Simulation summary

Crystal & Symmetry & Case & Functional & Remark & Result \\
\hline
Ge$_{2}$Te$_{3}$ & No. 166 & - & r²SCAN+rVV10 & - & lowest optical phonon at the zone centre (negative if imaginary) 41.32 cm⁻¹ \\
CuNi$_{3}$O$_{4}$ & No. 69 & - & r²SCAN+rVV10 & - & volume 9.8 Å³ per atom \\
CaScMg$_{2}$ & No. 123 & - & r2SCAN meta-GGA & - & magnetisation 0.031 T; spin polarisation at Fermi level -13 % \\
HgGaAlTe2Se2 & C2 & - & HSE06 hybrid DFT & - & theoretical least direct gap 1.59 eV; theoretical band gap with spin-orbit coupling 1.35 eV; theoretical least direct gap with spin-orbit coupling 1.42 eV \\
ordered Mg$_{0.75}$Zn$_{0.25}$O & No. 139 & ion: Mn2+, site: Mg & r²SCAN+U, scaled to measurement & - & energy of Mn²⁺'s emission from r2SCAN+U 1.70 eV \\
ordered In$_{0.2}$Ga$_{0.4}$Al$_{0.4}$Sb & No. 160 & - & r2SCAN meta-GGA & - & theoretical band gap 0.45 eV \\
quartz-type boron arsenate & - & - & r2SCAN meta-GGA & signs depend on the cell's orientation & ions' part of the Pockels coefficient (r11) -0.06 pm/V; ions' part of the Pockels coefficient (r41) -0.22 pm/V \\
Al$_{2}$Te$_{5}$ & No. 87 & conduction-band electrons & r²SCAN with spin–orbit coupling & - & highest power factor over relaxation time (with a coefficient of at least 100 microvolt per K, 300 K) 7.3 ×10¹⁰ W/(m K² s) \\